(101)-oriented CrNi₄ surface [I4/m, no. 87], film thickness 8.7 Å by mBEEF → workfunction 4.65 eV
(010)-oriented La₃Ni₃Zn surface [Cmcm, no. 63], spin-restricted by DFT-r2SCAN → workfunction 2.16 eV
(100)-oriented Ca₂Pd₂Cu surface [Immm, no. 71], film thickness 8.5 Å by DFT-r2SCAN → workfunction 3.16 eV
(110)-oriented Mn₂NiAl₃ surface [P4/mmm, no. 123], film thickness 7.8 Å by MGGAC → workfunction 4.60 eV
BaPtZnIn [R3m], (11-20) surface, 6.7 Å film by vdW-DF3-opt2 → workfunction 3.12 eV
Er2MgSi2 [P4/mbm], (310) surface by DFT-r2SCAN → workfunction 3.70 eV
(221)-oriented B2 PdIn surface by DFT (LDA) → workfunction 4.73 eV
(110)-oriented filled skutterudite LaRu₄As₁₂ surface, top layer 2 As, then Ru₂As₂ by DFT-r2SCAN → workfunction 4.88 eV
(100)-oriented MoP₂ surface [Cmc2₁, no. 36], top layer half a layer of MoP₂, then MoP₂ by DFT-r2SCAN → workfunction 4.11 eV
LaIr3 [R-3m], (0001) surface, ending in La over 3 Ir by DFT-r2SCAN → workfunction 1.78 eV
(111)-oriented YCuSb₂ surface [P4/nmm, no. 129] by DFT-r2SCAN → workfunction 4.27 eV
(0001)-oriented Mn₃Sn₂Ge surface [P6/mmm, no. 191], top layer 2 Sn, then Mn₃Ge by DFT-r2SCAN → workfunction 4.49 eV
(101)-oriented Ti₂W₂C₃ surface [C2/m, no. 12] by DFT-r2SCAN → workfunction 4.13 eV
(0001)-oriented ZrMn₂Pd₃ surface [P3̄m1, no. 164] by DFT-r2SCAN → workfunction 4.04 eV
Zr2Ir [I4/mcm], (112) surface by DFT-r2SCAN → workfunction 3.80 eV
(100)-oriented ZrAu₂ surface [I4/mmm, no. 139], film thickness 8.9 Å by HISS → workfunction 4.05 eV
Ta3MnRu4 [Pmmm], (011) surface, ending in MnRu over TaRu by DFT-r2SCAN → workfunction 3.84 eV
(010)-oriented LaPdSnGe surface [Cmcm, no. 63], top layer Sn, then La by DFT-r2SCAN → workfunction 4.60 eV
Th3Si4 [Immm], (112) surface by DFT-r2SCAN → workfunction 3.50 eV
(110)-oriented Pd₃Zn₂O₈ surface [C2/m, no. 12], film thickness 10.0 Å by DFT-PBEsol → workfunction 6.35 eV
(101)-oriented Sc₅SiTe₅ surface [C2/m, no. 12] by r2SCAN+rVV10 → workfunction 4.06 eV
Pt4Ag [R-3m], (10-11) surface, 9.5 Å film by r2SCAN+D3(BJ)-ATM → workfunction 5.31 eV
(101̄4)-oriented SrAuAl₄Ge₂ surface [R3̄m, no. 166], top layer Al, then Al and Ge by DFT-r2SCAN → workfunction 3.88 eV
(110)-oriented filled skutterudite ThRu₄P₁₂ surface, top layer half a layer of P, then P by DFT-r2SCAN → workfunction 5.21 eV